{"formula": "Ag2SiTe3", "sg": "No. 36", "xc": "r²SCAN+rVV10 and r²SCAN", "remark": "signs depend on the cell's orientation", "piezoelectric stress coefficient (e15) [C/m²]": -0.06, "piezoelectric stress coefficient (e24) [C/m²]": -0.05, "piezoelectric stress coefficient (e31) [C/m²]": 0.00, "piezoelectric stress coefficient (e32) [C/m²]": -0.14, "piezoelectric stress coefficient (e33) [C/m²]": -0.12}
{"formula": "VLa4OSe6", "sg": "No. 186", "xc": "r²SCAN and PBEsol+U", "remark": "signs depend on the cell's orientation", "piezoelectric stress coefficient (e15) [C/m²]": -0.21, "piezoelectric stress coefficient (e31) [C/m²]": -0.05, "piezoelectric stress coefficient (e33) [C/m²]": -0.24}
{"formula": "CrAl3Ca4SiBO14", "sg": "No. 1", "xc": "r²SCAN+U and HSE06", "remark": "signs depend on the cell's orientation", "piezoelectric stress coefficient (e31) [C/m²]": -0.24, "piezoelectric stress coefficient (e32) [C/m²]": 0.24, "piezoelectric stress coefficient (e33) [C/m²]": -0.25, "piezoelectric stress coefficient (e34) [C/m²]": 0.13, "piezoelectric stress coefficient (e35) [C/m²]": -0.19, "piezoelectric stress coefficient (e36) [C/m²]": 0.29}
{"formula": "WVMg2O6", "sg": "No. 1", "xc": "r²SCAN+U and HSE06", "remark": "signs depend on the cell's orientation", "piezoelectric stress coefficient (e11) [C/m²]": -0.11, "piezoelectric stress coefficient (e12) [C/m²]": -0.19, "piezoelectric stress coefficient (e13) [C/m²]": 0.07, "piezoelectric stress coefficient (e14) [C/m²]": -0.30, "piezoelectric stress coefficient (e15) [C/m²]": -0.20, "piezoelectric stress coefficient (e16) [C/m²]": 0.10}
{"formula": "BaSeS2", "sg": "P-421m", "xc": "r²SCAN+rVV10 and r²SCAN", "remark": "signs depend on the cell's orientation", "piezoelectric stress coefficient (e14) [C/m²]": -0.13, "piezoelectric stress coefficient (e36) [C/m²]": -0.30}
{"formula": "NbSeO5", "sg": "No. 1", "xc": "r²SCAN+rVV10 and r²SCAN", "remark": "signs depend on the cell's orientation", "piezoelectric stress coefficient (e21) [C/m²]": 0.47, "piezoelectric stress coefficient (e22) [C/m²]": 0.67, "piezoelectric stress coefficient (e23) [C/m²]": 0.62, "piezoelectric stress coefficient (e24) [C/m²]": -0.21, "piezoelectric stress coefficient (e25) [C/m²]": 0.15, "piezoelectric stress coefficient (e26) [C/m²]": 0.26}
{"formula": "In2Te2S", "sg": "No. 44", "xc": "r²SCAN+rVV10 and r²SCAN", "remark": "signs depend on the cell's orientation", "piezoelectric stress coefficient (e15) [C/m²]": -0.05, "piezoelectric stress coefficient (e24) [C/m²]": 0.40, "piezoelectric stress coefficient (e31) [C/m²]": 0.01, "piezoelectric stress coefficient (e32) [C/m²]": 0.15, "piezoelectric stress coefficient (e33) [C/m²]": 0.12}
{"formula": "SrCl2·6H2O", "sg": "No. 150", "xc": "r²SCAN+rVV10 and r²SCAN", "remark": "signs depend on the cell's orientation", "piezoelectric stress coefficient (e11) [C/m²]": 0.00, "piezoelectric stress coefficient (e14) [C/m²]": 0.02}
{"formula": "InAuTi", "sg": "No. 216", "xc": "r2SCAN meta-GGA", "remark": "signs depend on the cell's orientation", "piezoelectric stress coefficient (e14) [C/m²]": -0.11}
{"formula": "Al2ZnTe3Se", "sg": "No. 1", "xc": "r²SCAN+rVV10 and r²SCAN", "remark": "signs depend on the cell's orientation", "piezoelectric stress coefficient (e21) [C/m²]": -0.01, "piezoelectric stress coefficient (e22) [C/m²]": -0.03, "piezoelectric stress coefficient (e23) [C/m²]": -0.03, "piezoelectric stress coefficient (e24) [C/m²]": 0.00, "piezoelectric stress coefficient (e25) [C/m²]": 0.06, "piezoelectric stress coefficient (e26) [C/m²]": 0.01}
{"formula": "Ag2SnTeS2", "sg": "Imm2", "xc": "r²SCAN+rVV10 and r²SCAN", "remark": "signs depend on the cell's orientation", "piezoelectric stress coefficient (e15) [C/m²]": -0.15, "piezoelectric stress coefficient (e24) [C/m²]": 0.28, "piezoelectric stress coefficient (e31) [C/m²]": -0.21, "piezoelectric stress coefficient (e32) [C/m²]": 0.37, "piezoelectric stress coefficient (e33) [C/m²]": 0.16}
{"formula": "calcium chromate(V) (Ca3Cr2O8)", "sg": "No. 5", "xc": "r²SCAN+U and HSE06", "remark": "signs depend on the cell's orientation", "piezoelectric stress coefficient (e14) [C/m²]": 0.00, "piezoelectric stress coefficient (e16) [C/m²]": 0.74, "piezoelectric stress coefficient (e21) [C/m²]": 0.86, "piezoelectric stress coefficient (e22) [C/m²]": -0.53, "piezoelectric stress coefficient (e23) [C/m²]": -0.10, "piezoelectric stress coefficient (e25) [C/m²]": 0.24}
{"formula": "Al11O15N", "sg": "No. 1", "xc": "r2SCAN meta-GGA", "remark": "signs depend on the cell's orientation", "piezoelectric stress coefficient (e21) [C/m²]": 0.14, "piezoelectric stress coefficient (e22) [C/m²]": 0.10, "piezoelectric stress coefficient (e23) [C/m²]": -0.07, "piezoelectric stress coefficient (e24) [C/m²]": -0.03, "piezoelectric stress coefficient (e25) [C/m²]": -0.01, "piezoelectric stress coefficient (e26) [C/m²]": 0.01}
{"formula": "LiSiBO4", "sg": "No. 82", "xc": "r2SCAN meta-GGA", "remark": "signs depend on the cell's orientation", "piezoelectric stress coefficient (e14) [C/m²]": -0.19, "piezoelectric stress coefficient (e15) [C/m²]": 0.18, "piezoelectric stress coefficient (e31) [C/m²]": 0.03, "piezoelectric stress coefficient (e36) [C/m²]": -0.49}
{"formula": "LaCuFeO6", "sg": "No. 1", "xc": "r²SCAN+U and HSE06", "remark": "signs depend on the cell's orientation", "piezoelectric stress coefficient (e11) [C/m²]": 0.38, "piezoelectric stress coefficient (e12) [C/m²]": -0.05, "piezoelectric stress coefficient (e13) [C/m²]": -0.10, "piezoelectric stress coefficient (e14) [C/m²]": -0.06, "piezoelectric stress coefficient (e15) [C/m²]": -0.25, "piezoelectric stress coefficient (e16) [C/m²]": -0.18}
{"formula": "Ag2CdSnSe2S2", "sg": "C2", "xc": "r²SCAN+rVV10 and r²SCAN", "remark": "signs depend on the cell's orientation", "piezoelectric stress coefficient (e14) [C/m²]": -0.18, "piezoelectric stress coefficient (e16) [C/m²]": 0.22, "piezoelectric stress coefficient (e21) [C/m²]": 0.21, "piezoelectric stress coefficient (e22) [C/m²]": 0.00, "piezoelectric stress coefficient (e23) [C/m²]": -0.27, "piezoelectric stress coefficient (e25) [C/m²]": -0.15}
{"formula": "lutetium titanate (Lu2Ti2O7)", "sg": "No. 4", "xc": "r2SCAN meta-GGA", "remark": "signs depend on the cell's orientation", "piezoelectric stress coefficient (e34) [C/m²]": -0.16, "piezoelectric stress coefficient (e36) [C/m²]": 0.21}
{"formula": "Be2GeSiP4", "sg": "No. 82", "xc": "r2SCAN meta-GGA", "remark": "signs depend on the cell's orientation", "piezoelectric stress coefficient (e14) [C/m²]": -0.16, "piezoelectric stress coefficient (e15) [C/m²]": 0.00, "piezoelectric stress coefficient (e31) [C/m²]": -0.02, "piezoelectric stress coefficient (e36) [C/m²]": -0.13}
{"formula": "silicon monosulfide (SiS)", "sg": "No. 36", "xc": "r²SCAN+rVV10 and r²SCAN", "remark": "signs depend on the cell's orientation", "piezoelectric stress coefficient (e15) [C/m²]": -0.03, "piezoelectric stress coefficient (e24) [C/m²]": 0.01, "piezoelectric stress coefficient (e31) [C/m²]": 0.01, "piezoelectric stress coefficient (e32) [C/m²]": -0.11, "piezoelectric stress coefficient (e33) [C/m²]": -0.38}
{"formula": "GaBiO3", "sg": "No. 26", "xc": "r2SCAN meta-GGA", "remark": "signs depend on the cell's orientation", "piezoelectric stress coefficient (e15) [C/m²]": 4.93, "piezoelectric stress coefficient (e24) [C/m²]": 1.28, "piezoelectric stress coefficient (e31) [C/m²]": 0.74, "piezoelectric stress coefficient (e32) [C/m²]": 0.99, "piezoelectric stress coefficient (e33) [C/m²]": 2.37}
{"formula": "lithium calcium silicate (Li2CaSiO4)", "sg": "No. 121", "xc": "r2SCAN meta-GGA", "remark": "signs depend on the cell's orientation", "piezoelectric stress coefficient (e14) [C/m²]": -0.45, "piezoelectric stress coefficient (e36) [C/m²]": -1.41}
{"formula": "AlGaZnSe4", "sg": "No. 82", "xc": "r2SCAN meta-GGA", "remark": "signs depend on the cell's orientation", "piezoelectric stress coefficient (e14) [C/m²]": 0.07, "piezoelectric stress coefficient (e15) [C/m²]": 0.01, "piezoelectric stress coefficient (e31) [C/m²]": 0.01, "piezoelectric stress coefficient (e36) [C/m²]": 0.09}
{"formula": "Cu4HfTe4", "sg": "I-42m", "xc": "r²SCAN+rVV10 and r²SCAN", "remark": "signs depend on the cell's orientation", "piezoelectric stress coefficient (e14) [C/m²]": 0.01, "piezoelectric stress coefficient (e36) [C/m²]": -0.03}
{"formula": "TiP2Se6", "sg": "No. 146", "xc": "r²SCAN+rVV10 and r²SCAN", "remark": "signs depend on the cell's orientation", "piezoelectric stress coefficient (e11) [C/m²]": 0.01, "piezoelectric stress coefficient (e14) [C/m²]": 0.03, "piezoelectric stress coefficient (e15) [C/m²]": 0.03, "piezoelectric stress coefficient (e22) [C/m²]": 0.07, "piezoelectric stress coefficient (e31) [C/m²]": 0.00, "piezoelectric stress coefficient (e33) [C/m²]": -0.01}
{"formula": "ZnH4C4O4", "sg": "C2", "xc": "r2SCAN meta-GGA", "remark": "signs depend on the cell's orientation", "piezoelectric stress coefficient (e34) [C/m²]": 0.12, "piezoelectric stress coefficient (e36) [C/m²]": 0.09}
{"formula": "Bi2Sr3BaO", "sg": "No. 107", "xc": "r²SCAN+rVV10 and r²SCAN", "remark": "signs depend on the cell's orientation", "piezoelectric stress coefficient (e15) [C/m²]": 0.10, "piezoelectric stress coefficient (e31) [C/m²]": 0.10, "piezoelectric stress coefficient (e33) [C/m²]": -1.04}
{"formula": "GaFeTb3S7", "sg": "No. 173", "xc": "r²SCAN and HSE06", "remark": "signs depend on the cell's orientation", "piezoelectric stress coefficient (e14) [C/m²]": -0.01, "piezoelectric stress coefficient (e15) [C/m²]": 0.15, "piezoelectric stress coefficient (e31) [C/m²]": 0.03, "piezoelectric stress coefficient (e33) [C/m²]": -1.04}